First-principles data

Calculations on trigonal BaSrGa4O8 (space group P-31m) with r²SCAN shifted to the HSE06 gap yield a n⊥c (λ = 589 nm) of 1.80 and a refractive index for 589 nm light polarised parallel to the c-axis of 1.78.

With r²SCAN shifted to the HSE06 gap, we obtain for Ba2TiNbS6 (space group R-3m) a n⊥c (λ = 589 nm) of 3.12 and a refractive index for 589 nm light polarised parallel to the c-axis of 2.77.

With r²SCAN shifted to the HSE06 gap, we obtain for tetragonal KLiBeS2 (space group I-4m2) a n⊥c (λ = 589 nm) of 2.08 and a refractive index for 589 nm light polarised parallel to the c-axis of 2.03.

Calculations on TiGeTe4 (space group Cmc21) with r²SCAN+rVV10 shifted to the HSE06 gap yield a na(589 nm) of 4.14, a refractive index nb at 589 nm of 3.86 and a refractive index for 589 nm light polarised parallel to the c-axis of 5.05.

Calculations on orthorhombic RbRuCl6 (space group Cccm) with r²SCAN+rVV10 shifted to the HSE06 gap yield a na(589 nm) of 3.46, a refractive index nb at 589 nm of 3.38 and a refractive index for 589 nm light polarised parallel to the c-axis of 3.22.

With r²SCAN shifted to the HSE06 gap, we obtain for Ga2TaSbO8 (space group Cmmm) a na(589 nm) of 2.10, a refractive index nb at 589 nm of 1.97 and a refractive index for 589 nm light polarised parallel to the c-axis of 2.13.

With r²SCAN+rVV10 shifted to the HSE06 gap, we obtain for triclinic C4H12O10Sr (space group P-1) a refractive index at 589 nm at 35° to the c axis of 1.49, a refractive index at 589 nm for light polarized at 51° to a of 1.57 and an index of refraction at 589 nm for light polarized almost perpendicular to the ac-plane of 1.61.

With r²SCAN+U shifted to the HSE06 gap, we obtain for triclinic SrCaCr(PO4)2 (space group P-1) a refractive index at 589 nm at 51° to the c axis of 1.69, a n (λ = 589 nm, E at 48° to b) of 1.69 and a refractive index at 589 nm for light polarized at 42° to a of 1.71.

With r²SCAN+rVV10 shifted to the HSE06 gap, we obtain for trigonal KLaAg2Sb2 (space group P-3m1) a n⊥c (λ = 589 nm) of 5.24 and a refractive index for 589 nm light polarised parallel to the c-axis of 3.53.

Calculations on tetragonal KAuF4 (potassium tetrafluoroaurate) (space group I4/mcm) with r²SCAN shifted to the HSE06 gap yield a n⊥c (λ = 589 nm) of 1.55 and a refractive index for 589 nm light polarised parallel to the c-axis of 1.64.

With r²SCAN+U shifted to the HSE06 gap, we obtain for monoclinic CsRb5ZnFeO5 (space group Cm) a refractive index at 589 nm at 21° to the c axis of 1.85, a refractive index nb at 589 nm of 1.87 and a refractive index at 589 nm for light polarized at 24° to a of 1.90.

With r²SCAN shifted to the HSE06 gap, we obtain for trigonal CuScSe2 (space group P3m1) a n⊥c (λ = 589 nm) of 3.66 and a refractive index for 589 nm light polarised parallel to the c-axis of 3.62.